Calculated properties

1. BN on SnSe2: r2SCAN+rVV10 with HSE06 band edges electron barrier from the lower sheet into the upper 3.97 eV
2. bilayer with magnesium iodide on top of palladium disulfide: r2SCAN+rVV10 with HSE06 band edges electron barrier from the lower sheet into the upper 1.46 eV
3. bilayer with SrFI on top of SiH: r2SCAN+rVV10 with HSE06 band edges electron barrier from the lower sheet into the upper 0.866 eV
4. ZrNI on In2Se3-tet: r2SCAN+rVV10 with HSE06 band edges electron barrier from the lower sheet into the upper -0.243 eV
5. TiNBr on CdI2: r2SCAN+rVV10 with HSE06 band edges electron barrier from the lower sheet into the upper -1.816 eV
6. bilayer with MoTeS on top of MoxW1−xS2 (x = 0.75): r2SCAN+rVV10 with HSE06 band edges electron barrier from the lower sheet into the upper -0.623 eV
7. bilayer with molybdenum diselenide on top of PtTeS: r2SCAN+rVV10 with HSE06 band edges electron barrier from the lower sheet into the upper 1.26 eV